Crystal	Space group	Theory	Remark	Result
Zr₃Pt₂Se₁₀	C2/m	r²SCAN+D3(BJ)	-	unit cell volume (30 atoms) 729.1 Å³
Ni₄AgAl₅	P4/mmm	OFR2	-	unit-cell volume 125.1 Å³; number of atoms in the cell 10
Pb₄S₂SeTe	P4mm	AM05	-	cell volume V 235.7 Å³; number of formula units Z 1
CsCl-type HfCo	-	r²SCAN0	-	cell volume V (2 atoms) 33.08 Å³
Y₂TiO₇	C2/m	r²SCAN+rVV10	-	unit cell volume (40 atoms) 533.6 Å³; volume per atom 13.34 Å³
MgBi2Te4	R-3m	optPBE-vdW	-	conventional cell volume (hexagonal axes) 712.2 Å³; number of atoms in the cell 21
HgPb2ZnTe4	C2/m	HSE	-	volume of the conventional unit cell 489.8 Å³; number of atoms in the cell 16; volume per atom 30.61 Å³
Ba₂RhTaO₆	Fm3̄m	r²SCAN	-	unit cell volume 531.6 Å³; number of formula units Z 4
Sr5Cl2Br8	P4/n	PET-OMAD-S (machine-learned potential)	-	unit-cell volume 893.8 Å³; number of atoms in the cell 30; volume per atom 29.79 Å³
KBaSb	P63/mmc	TPSS	-	cell volume V 237.3 Å³; number of atoms in the cell 6
4H-SnSe₂	-	PBE+D3(BJ)	-	unit-cell volume (Z = 2) 153.3 Å³
AlB₅N₆	Amm2	PBE+D3(BJ)	-	unit cell volume 229.3 Å³; number of atoms in the cell 24
Sr₂RuN₂	I4/mmm	r²SCAN	-	unit cell volume (Z = 2) 192.4 Å³
Li₂TaNbO₆	R3	MACE-MPA-0 (machine-learned potential)	-	volume of the conventional unit cell (hexagonal axes) 329.3 Å³; number of formula units Z 3
TiCo₂Be	Fm3̄m	PET-OMat-S (machine-learned potential)	-	unit cell volume (Z = 4) 174.1 Å³; volume per atom 10.88 Å³
monoclinic InGaO3	C2/m	PET-MAD-S 1.6 (machine-learned potential)	-	unit cell volume (20 atoms) 245.9 Å³
In3GaAs2Bi2	Pmm2	PET-OMAD-S (machine-learned potential)	-	unit cell volume 250.4 Å³; number of formula units Z 1; volume per atom 31.29 Å³
WN	P6₃/mmc	optB88-vdW	-	volume of the unit cell (Z = 4) 82.65 Å³
Ga₇P₃As₄	R3m	r²SCAN	-	cell volume (hexagonal axes) 909.3 Å³; number of atoms in the cell 42
La₂GeBr₂	P3̄m1	PET-OMAD-S+D3(BJ) (machine-learned potential)	doubtful: it relaxed to a cell whose proportions differ from the given one's by over 8%	volume of the unit cell 150.1 Å³; number of atoms in the cell 5
Mo₄CrMnFe₂Pt₈	P4/mmm	r²SCAN	-	cell volume 235.4 Å³; number of formula units Z 1; volume per atom 14.71 Å³
LaCr₃As₃	P4/nmm	r²SCAN+rVV10	-	volume of the unit cell 289.7 Å³; number of atoms in the cell 14
FeSn₂	Fddd	HSE	-	cell volume 974.3 Å³; number of formula units Z 16
rock-salt RbF	-	PBE+D4	-	unit-cell volume (Z = 4) 187.5 Å³